UNi2SiC [Cmcm] by r2SCAN => ⟨q_Bader⟩(U) 1.81 e, ⟨q_Bader⟩(Ni) -0.24 e, ⟨q_Bader⟩(Si) 0.10 e, ⟨q_Bader⟩(C) -1.42 e
Fr3K(TeO3)2 [P-3m1] by r2SCAN+rVV10 => ⟨q_Bader⟩(Fr) 0.86 e, ⟨q_Bader⟩(K) 0.88 e, ⟨q_Bader⟩(Te) 2.09 e, ⟨q_Bader⟩(O) -1.27 e
Sc3ZrSn2C2 [No. 156] by r2SCAN => ⟨q_Bader⟩(Sc) 1.63 e, ⟨q_Bader⟩(Zr) 1.67 e, ⟨q_Bader⟩(Sn) -1.05 e, ⟨q_Bader⟩(C) -2.23 e
RhIrZn2 [Cm] by r2SCAN => ⟨q_Bader⟩(Rh) -0.37 e, ⟨q_Bader⟩(Ir) -0.64 e, ⟨q_Bader⟩(Zn) 0.50 e
Ca2MgCu4Ge3 [No. 115] by r2SCAN => ⟨q_Bader⟩(Ca) 1.40 e, ⟨q_Bader⟩(Mg) 1.49 e, ⟨q_Bader⟩(Cu) -0.53 e, ⟨q_Bader⟩(Ge) -0.73 e
Mg6Cu6Zn [No. 191] by r2SCAN => ⟨q_Bader⟩(Mg) 1.47 e, ⟨q_Bader⟩(Cu) -1.34 e, ⟨q_Bader⟩(Zn) -0.75 e
Sr2Pt [No. 189] by r2SCAN => ⟨q_Bader⟩(Sr) 1.19 e, ⟨q_Bader⟩(Pt) -2.38 e
C19H15N3O [No. 2] by r2SCAN+rVV10 => ⟨q_Bader⟩(C) 0.21 e, ⟨q_Bader⟩(H) 0.05 e, ⟨q_Bader⟩(O) -1.16 e, ⟨q_Bader⟩(N) -1.23 e
LiCe2Br8 [No. 12] by r2SCAN+rVV10 => ⟨q_Bader⟩(Li) 0.91 e, ⟨q_Bader⟩(Ce) 2.02 e, ⟨q_Bader⟩(Br) -0.62 e
Sr3Fe2TcO9 [C2/m] by r2SCAN+U => ⟨q_Bader⟩(Sr) 1.63 e, ⟨q_Bader⟩(Fe) 1.90 e, ⟨q_Bader⟩(Tc) 2.53 e, ⟨q_Bader⟩(O) -1.25 e
Sc3VPt12 [No. 123] by r2SCAN => ⟨q_Bader⟩(Sc) 1.72 e, ⟨q_Bader⟩(V) 1.43 e, ⟨q_Bader⟩(Pt) -0.55 e
MgRh2 [Cm] by r2SCAN => ⟨q_Bader⟩(Mg) 1.57 e, ⟨q_Bader⟩(Rh) -0.78 e
TiNbGaN [P-6m2] by r2SCAN => ⟨q_Bader⟩(Ti) 1.48 e, ⟨q_Bader⟩(Nb) 1.12 e, ⟨q_Bader⟩(Ga) -0.79 e, ⟨q_Bader⟩(N) -1.80 e
C28H38Br2Cu2N2P2PtS2 [No. 2] by r2SCAN+rVV10 => ⟨q_Bader⟩(N) -1.33 e, ⟨q_Bader⟩(H) 0.07 e, ⟨q_Bader⟩(Pt) 0.21 e, ⟨q_Bader⟩(Cu) 0.59 e, ⟨q_Bader⟩(C) -0.15 e, ⟨q_Bader⟩(P) 2.01 e
Rb5EuMo4O16 [P2/m] by r2SCAN => ⟨q_Bader⟩(Rb) 0.89 e, ⟨q_Bader⟩(Eu) 2.19 e, ⟨q_Bader⟩(Mo) 2.69 e, ⟨q_Bader⟩(O) -1.09 e
CuCrZrSe4 [Imma] by r2SCAN => ⟨q_Bader⟩(Cu) 0.49 e, ⟨q_Bader⟩(Cr) 1.27 e, ⟨q_Bader⟩(Zr) 2.04 e, ⟨q_Bader⟩(Se) -0.95 e
C10H6F2N4 [P-1] by r2SCAN+rVV10 => ⟨q_Bader⟩(C) 0.53 e, ⟨q_Bader⟩(H) 0.19 e, ⟨q_Bader⟩(N) -1.28 e, ⟨q_Bader⟩(F) -0.68 e
Cs2ZnPdF6 [No. 225] by r2SCAN => ⟨q_Bader⟩(Cs) 0.92 e, ⟨q_Bader⟩(Zn) 1.52 e, ⟨q_Bader⟩(Pd) 1.29 e, ⟨q_Bader⟩(F) -0.78 e
YBi2TaO8 [No. 65] by r2SCAN => ⟨q_Bader⟩(Y) 2.29 e, ⟨q_Bader⟩(Bi) 2.28 e, ⟨q_Bader⟩(Ta) 3.02 e, ⟨q_Bader⟩(O) -1.23 e
Mg2MnSbO6 [No. 1] by r2SCAN+U => ⟨q_Bader⟩(Mg) 1.76 e, ⟨q_Bader⟩(Mn) 1.86 e, ⟨q_Bader⟩(Sb) 3.03 e, ⟨q_Bader⟩(O) -1.40 e
TaCr3Pt12 [No. 123] by r2SCAN => ⟨q_Bader⟩(Ta) 1.88 e, ⟨q_Bader⟩(Cr) 1.17 e, ⟨q_Bader⟩(Pt) -0.45 e
protoamphibole Mg7Si8O22F2 by r2SCAN => ⟨q_Bader⟩(Mg) 1.77 e, ⟨q_Bader⟩(Si) 3.34 e, ⟨q_Bader⟩(O) -1.70 e, ⟨q_Bader⟩(F) -0.91 e
YFeCrO5 [No. 14] by r2SCAN+U => ⟨q_Bader⟩(Y) 2.28 e, ⟨q_Bader⟩(Fe) 1.89 e, ⟨q_Bader⟩(Cr) 2.08 e, ⟨q_Bader⟩(O) -1.25 e
Ti6PtBi2 [No. 189] by r2SCAN => ⟨q_Bader⟩(Ti) 1.06 e, ⟨q_Bader⟩(Pt) -2.86 e, ⟨q_Bader⟩(Bi) -1.75 e
K7Ta(SO4)6 [No. 148] by r2SCAN => ⟨q_Bader⟩(K) 0.90 e, ⟨q_Bader⟩(Ta) 3.12 e, ⟨q_Bader⟩(S) 4.07 e, ⟨q_Bader⟩(O) -1.41 e
Y3PdSn3Ge2 [No. 189] by r2SCAN => ⟨q_Bader⟩(Y) 1.62 e, ⟨q_Bader⟩(Pd) -1.00 e, ⟨q_Bader⟩(Sn) -0.36 e, ⟨q_Bader⟩(Ge) -1.39 e
YMgPd4Ga2 [No. 123] by r2SCAN => ⟨q_Bader⟩(Y) 1.73 e, ⟨q_Bader⟩(Mg) 1.61 e, ⟨q_Bader⟩(Pd) -0.93 e, ⟨q_Bader⟩(Ga) 0.18 e
Rb3Np3TiS8 [No. 166] by r2SCAN+rVV10 => ⟨q_Bader⟩(Rb) 0.81 e, ⟨q_Bader⟩(Np) 1.90 e, ⟨q_Bader⟩(Ti) 1.84 e, ⟨q_Bader⟩(S) -1.25 e
HgCdBr4 [No. 115] by r2SCAN+rVV10 => ⟨q_Bader⟩(Hg) 0.70 e, ⟨q_Bader⟩(Cd) 1.02 e, ⟨q_Bader⟩(Br) -0.43 e
SrS4O13 [No. 15] by r2SCAN => ⟨q_Bader⟩(Sr) 1.79 e, ⟨q_Bader⟩(S) 3.93 e, ⟨q_Bader⟩(O) -1.35 e
Sr4N2Cl5 [Immm] by r2SCAN+rVV10 => ⟨q_Bader⟩(Sr) 1.55 e, ⟨q_Bader⟩(N) -1.03 e, ⟨q_Bader⟩(Cl) -0.83 e
LaAg2GaSn [No. 129] by r2SCAN => ⟨q_Bader⟩(La) 1.55 e, ⟨q_Bader⟩(Ag) -0.60 e, ⟨q_Bader⟩(Ga) -0.05 e, ⟨q_Bader⟩(Sn) -0.30 e